Calculated properties

With r2SCAN, we obtain for PtKO3 (space group R-3) a net spin moment of 0.20 Bohr magnetons per atom.